| Crystal | Space group | Functional | Remark | Result |
|---|---|---|---|---|
| K₄LiO₈Pu₃ | #166 | r²SCAN | - | volume of the conventional unit cell (hexagonal axes, 48 atoms) 785.8 Å³; volume per atom 16.37 Å³ |
| Cs2VSe3 | Cmcm | r2SCAN+rVV10 | - | conventional cell volume 805.7 Å³; number of formula units Z 4 |
| 1T-hafnium diselenide | - | r2SCAN+D4 | - | cell volume 77.16 Å³; number of formula units Z 1 |
| W₂N (ditungsten nitride) | #166 | GGA-PBE | - | unit cell volume (hexagonal axes) 110.5 Å³; number of formula units Z 3; volume per atom 12.28 Å³ |
| HfS₄V | #12 | r2SCAN+rVV10 | - | unit cell volume (12 atoms) 241.3 Å³ |
| Han purple (BaCuSi₂O₆) | #142 | r2SCAN+U | - | conventional cell volume 2243 Å³; number of formula units Z 16 |
| Cd3HgTe4 | Pm | r2SCAN+rVV10 | - | conventional cell volume (8 atoms) 277.4 Å³ |
| Mg₂O₇Si₂Sr | #63 | HSE | - | unit-cell volume 646.1 Å³; number of formula units Z 4; volume per atom 13.46 Å³ |
| F₆O₁₀Sn₁₃ | #15 | r²SCAN | - | volume of the conventional unit cell 2449 Å³; number of formula units Z 4 |
| cubic rubidium hexafluorogermanate | - | DFT-LDA | - | unit cell volume (36 atoms) 543.0 Å³ |
| O₃PdSr | #186 | SevenNet-0 (machine-learned potential) | - | unit cell volume 144.2 Å³; number of atoms in the cell 10 |
| H₃InO₄Sr₂ | #156 | r²SCAN | - | volume of the unit cell (10 atoms) 165.0 Å³ |
| AlBe₂LiTe₄ | #82 | r2SCAN+rVV10 | - | cell volume V (16 atoms) 407.7 Å³ |
| Ag₂Pd₃Sn | #10 | DFT-LDA | - | cell volume V 93.98 Å³; number of atoms in the cell 6 |
| AsC₂SbZr₄ | #187 | HSE | - | volume of the unit cell 135.9 Å³; number of formula units Z 1 |
| Sc4AgCu2Zn | R-3m | PET-MAD-S 1.6 (machine-learned potential) | - | volume of the unit cell (hexagonal axes) 436.7 Å³; number of atoms in the cell 24 |
| Co₃Ge₄Nb₄Pt | #6 | r²SCAN | - | volume of the unit cell (12 atoms) 173.2 Å³; volume per atom 14.43 Å³ |
| IrPt | #221 | r²SCAN | - | unit cell volume (Z = 1) 30.24 Å³ |
| Cu3Ga4Se8 | C2 | r2SCAN+rVV10 | - | unit-cell volume (30 atoms) 665.4 Å³ |
| α-potassium nitrate | #62 | r²SCAN | - | unit-cell volume (Z = 4) 310.6 Å³; volume per atom 15.53 Å³ |
| gamma-Zn3P2O8 | P21/c | DFT-LDA | - | conventional cell volume (26 atoms) 301.6 Å³ |
| HfPt6Ag | P4/mmm | GGA-PBEsol | - | volume of the unit cell (Z = 1) 124.1 Å³ |
| GeSiTi₂Zr₂ | #99 | GGA-PBEsol | - | unit-cell volume 104.3 Å³; number of formula units Z 1; volume per atom 17.39 Å³ |
| Nb₃Se₆W | #146 | GGA-PBEsol | doubtful: it relaxed to a cell whose proportions differ from the given one's by over 8% | volume of the conventional unit cell (hexagonal axes, Z = 3) 592.4 Å³ |